Y2ZnNiO6 (R-3)
functional: r²SCAN+U
ωLO,max: 690 cm-1

LaZnB5O10 (P21/c)
functional: DFT-r2SCAN
ωLO,max: 1466 cm-1

CsHgBr3 (P3121)
functional: r²SCAN and r²SCAN+rVV10
ωLO,max: 219 cm-1

Ba3HfSn2O9 (P-3m1)
functional: DFT-r2SCAN
ωLO,max: 739 cm-1

CsBi2Br7 (P-1)
functional: r²SCAN and r²SCAN+rVV10
ωLO,max: 202 cm-1

CaPd(BO3)2 (R-3)
functional: DFT-r2SCAN
ωLO,max: 1336 cm-1

Sr2CoMoO6 (C2/m)
functional: r²SCAN+U and HSE06
ωLO,max: 764 cm-1

BiMnInO6 (P-31c)
functional: r²SCAN+U and HSE06
ωLO,max: 677 cm-1

Li2O (Fm-3m)
functional: DFT-r2SCAN
ωLO,max: 734 cm-1

AgMg2F5 (Cmcm)
functional: DFT-r2SCAN
ωLO,max: 579 cm-1

C5H11KO8S (P21)
functional: r²SCAN and r²SCAN+rVV10
ωLO,max: 3630 cm-1

Na2CaP2O7 (P-1)
functional: DFT-r2SCAN
ωLO,max: 1206 cm-1